[r2SCAN+rVV10] PaK2Cl4F2 (C2/m, #12): occupation n_3p per Cl atom = 5.5, centre of gravity of the occupied Cl 3p states with respect to the top of the valence band = -4.38 eV, occupation n_2p per F atom = 5.4, centre of gravity of the occupied F 2p states with respect to the top of the valence band = -6.38 eV
[r2SCAN meta-GGA] Sn2Pd9Zr (P4/mmm, #123): occupation n_4d per Zr atom = 2.8, occupied Zr 4d band centre relative to EF = -3.27 eV, occupation n_4d per Pd atom = 9.3, occupied Pd 4d band centre relative to EF = -3.09 eV, occupation n_5s per Sn atom = 1.4, occupied Sn 5s band centre relative to EF = -7.77 eV
[r2SCAN meta-GGA] Sn3Sc7N2 (Cmmm, #65): occupation n_3d per Sc atom = 1.8, occupied Sc 3d band centre relative to EF = -2.42 eV, occupation n_5s per Sn atom = 1.4, occupied Sn 5s band centre relative to EF = -8.20 eV, occupation n_5p per Sn atom = 3.3, occupied Sn 5p band centre relative to EF = -2.88 eV
[r2SCAN meta-GGA] Ra6EuCl2F12 (P-6): occupation n_5d per Eu atom = 0.6, centre of gravity of the occupied Eu 5d states with respect to the top of the valence band = -7.10 eV, occupation n_4f per Eu atom = 7.0, centre of gravity of the occupied Eu 4f states with respect to the top of the valence band = -0.04 eV, occupation n_3p per Cl atom = 5.7, centre of gravity of the occupied Cl 3p states with respect to the top of the valence band = -5.68 eV
[r2SCAN meta-GGA] KBa2RhH8 (P-3m1): occupation n_3p per K atom = 6.0, centre of gravity of the occupied K 3p states with respect to the top of the valence band = -14.59 eV, occupation n_5p per Ba atom = 6.0, centre of gravity of the occupied Ba 5p states with respect to the top of the valence band = -12.78 eV, occupation n_4d per Rh atom = 8.3, centre of gravity of the occupied Rh 4d states with respect to the top of the valence band = -2.71 eV
[r2SCAN meta-GGA] IrRu5 (Cm, #8): occupation n_4d per Ru atom = 7.1, occupied Ru 4d band centre relative to EF = -3.35 eV, occupation n_5d per Ir atom = 7.8, occupied Ir 5d band centre relative to EF = -4.10 eV
[r2SCAN+rVV10] ThTl2Br4Cl2 (C2/m, #12): occupation n_4p per Br atom = 5.3, centre of gravity of the occupied Br 4p states with respect to the top of the valence band = -1.10 eV, occupation n_3p per Cl atom = 5.4, centre of gravity of the occupied Cl 3p states with respect to the top of the valence band = -1.58 eV
[r2SCAN meta-GGA] Ir5Fe3 (Cmmm, #65): occupation n_3d per Fe atom = 6.5, occupied Fe 3d band centre relative to EF = -3.56 eV, occupation n_5d per Ir atom = 8.0, occupied Ir 5d band centre relative to EF = -3.38 eV
[r2SCAN+rVV10] ReNCl4 (I4, #79): occupation n_5d per Re atom = 4.5, centre of gravity of the occupied Re 5d states with respect to the top of the valence band = -3.94 eV, occupation n_2p per N atom = 3.5, centre of gravity of the occupied N 2p states with respect to the top of the valence band = -2.88 eV, occupation n_3p per Cl atom = 5.2, centre of gravity of the occupied Cl 3p states with respect to the top of the valence band = -1.71 eV
[r2SCAN+rVV10] NaHgReO4 (Cmcm): occupation n_5d per Hg atom = 10, centre of gravity of the occupied Hg 5d states with respect to the top of the valence band = -4.16 eV, occupation n_5d per Re atom = 3.9, centre of gravity of the occupied Re 5d states with respect to the top of the valence band = -5.63 eV, occupation n_2p per O atom = 4.7, centre of gravity of the occupied O 2p states with respect to the top of the valence band = -3.43 eV
[r2SCAN+rVV10] Zr2CrIn2Se6 (C2/m, #12): occupation n_4p per Se atom = 4.6, centre of gravity of the occupied Se 4p states with respect to the top of the valence band = -3.75 eV
[r2SCAN meta-GGA] ordered AuIn0.5Ga0.5 (C2/m, #12): occupation n_4s per Ga atom = 1.5, occupied Ga 4s band centre relative to EF = -6.00 eV, occupation n_4p per Ga atom = 2.0, occupied Ga 4p band centre relative to EF = -4.05 eV
[r2SCAN+rVV10] AlH5 (P2/m, #10): occupation n_3p per Al atom = 1.7, centre of gravity of the occupied Al 3p states with respect to the top of the valence band = -3.44 eV, occupation n_1s per H atom = 1.1, centre of gravity of the occupied H 1s states with respect to the top of the valence band = -3.27 eV
[r2SCAN meta-GGA] NpMg2Li3S6 (C2/m, #12): occupation n_6d per Np atom = 2.7, occupation n_5f per Np atom = 3.9, centre of gravity of the occupied Np 5f states with respect to the top of the valence band = -1.01 eV, occupation n_3p per S atom = 4.9, centre of gravity of the occupied S 3p states with respect to the top of the valence band = -2.08 eV
[r2SCAN+U] Cu2CoO3 (Pmmn): occupation n_3d per Cu atom = 9.3, centre of gravity of the occupied Cu 3d states with respect to the top of the valence band = -2.43 eV, occupation n_3d per Co atom = 7.2, centre of gravity of the occupied Co 3d states with respect to the top of the valence band = -3.20 eV, occupation n_2p per O atom = 5.2, centre of gravity of the occupied O 2p states with respect to the top of the valence band = -4.11 eV
[r2SCAN meta-GGA] RbCdZrF7 (Cmcm): occupation n_2p per F atom = 5.6, centre of gravity of the occupied F 2p states with respect to the top of the valence band = -1.84 eV
[r2SCAN meta-GGA] Lu3Y13O24 (C2): occupation n_2p per O atom = 4.9, centre of gravity of the occupied O 2p states with respect to the top of the valence band = -1.56 eV
[r2SCAN+rVV10] HfHgTl2Cl6 (R3, #146): occupation n_3p per Cl atom = 5.4, centre of gravity of the occupied Cl 3p states with respect to the top of the valence band = -2.01 eV
[r2SCAN meta-GGA] NbAcCa2O6 (Pc, #7): occupation n_6d per Ac atom = 1.1, centre of gravity of the occupied Ac 6d states with respect to the top of the valence band = -2.18 eV, occupation n_5f per Ac atom = 0.4, centre of gravity of the occupied Ac 5f states with respect to the top of the valence band = -1.57 eV, occupation n_4d per Nb atom = 2.5, centre of gravity of the occupied Nb 4d states with respect to the top of the valence band = -3.14 eV
[r2SCAN+rVV10] ordered CsCd0.5Zn0.5Sb (Ibam, #72): occupation n_5p per Cs atom = 6.0, occupied Cs 5p band centre relative to EF = -9.81 eV, occupation n_4d per Cd atom = 10, occupied Cd 4d band centre relative to EF = -8.96 eV, occupation n_3d per Zn atom = 10, occupied Zn 3d band centre relative to EF = -7.10 eV
[r2SCAN meta-GGA] V4Ge2N (Pbam): occupation n_2p per N atom = 4.1, occupied N 2p band centre relative to EF = -6.26 eV
[r2SCAN meta-GGA] AuCu3Sr2 (Fmmm, #69): occupation n_3d per Cu atom = 9.9, occupied Cu 3d band centre relative to EF = -2.84 eV, occupation n_5d per Au atom = 9.8, occupied Au 5d band centre relative to EF = -4.97 eV
[r2SCAN+U] Pt2CoK2O6 (C2/m, #12): occupation n_2p per O atom = 5.0, centre of gravity of the occupied O 2p states with respect to the top of the valence band = -3.51 eV
[r2SCAN meta-GGA] RhBaBN (P4/nmm, #129): occupation n_2p per N atom = 4.3, occupied N 2p band centre relative to EF = -2.57 eV
[r2SCAN meta-GGA] AgMoO3F (P21/m): occupation n_2p per F atom = 5.6, centre of gravity of the occupied F 2p states with respect to the top of the valence band = -3.89 eV
[r2SCAN+U] CeNa2KI6 (R3, #146): occupation n_3p per K atom = 6.0, centre of gravity of the occupied K 3p states with respect to the top of the valence band = -13.09 eV, occupation n_5d per Ce atom = 1.7, occupation n_4f per Ce atom = 1.2, centre of gravity of the occupied Ce 4f states with respect to the top of the valence band = -0.07 eV, occupation n_5p per I atom = 5.5
[r2SCAN+rVV10] C6H22BiCl6N3O (P-1): occupation n_6p per Bi atom = 1.5, centre of gravity of the occupied Bi 6p states with respect to the top of the valence band = -3.05 eV, occupation n_2p per C atom = 3.0, centre of gravity of the occupied C 2p states with respect to the top of the valence band = -4.96 eV, occupation n_2p per O atom = 5.0, centre of gravity of the occupied O 2p states with respect to the top of the valence band = -3.93 eV
[r2SCAN+rVV10] ordered BaTe0.75S0.25 (Pmmm, #47): occupation n_3p per S atom = 5.5, centre of gravity of the occupied S 3p states with respect to the top of the valence band = -1.26 eV
[r2SCAN meta-GGA] Ga5Y2 (C2/m, #12): occupation n_4d per Y atom = 2.1, occupied Y 4d band centre relative to EF = -2.26 eV, occupation n_4s per Ga atom = 1.0, occupied Ga 4s band centre relative to EF = -7.25 eV, occupation n_4p per Ga atom = 2.3, occupied Ga 4p band centre relative to EF = -3.35 eV
[r2SCAN meta-GGA] MgCoSi2 (Cmcm): occupation n_3d per Co atom = 8.2, occupied Co 3d band centre relative to EF = -2.24 eV, occupation n_3p per Si atom = 3.1, occupied Si 3p band centre relative to EF = -4.37 eV
[r2SCAN+rVV10] Cs5AtCl4 (I4/m, #87): occupation n_5p per Cs atom = 6.0, centre of gravity of the occupied Cs 5p states with respect to the top of the valence band = -7.01 eV, occupation n_6p per At atom = 5.7, centre of gravity of the occupied At 6p states with respect to the top of the valence band = -0.41 eV, occupation n_3p per Cl atom = 5.8, centre of gravity of the occupied Cl 3p states with respect to the top of the valence band = -1.32 eV
[r2SCAN meta-GGA] Ag2PtIrLa4 (P2/m, #10): occupation n_5d per Pt atom = 8.9, occupied Pt 5d band centre relative to EF = -3.85 eV, occupation n_4d per Ag atom = 9.8, occupied Ag 4d band centre relative to EF = -5.29 eV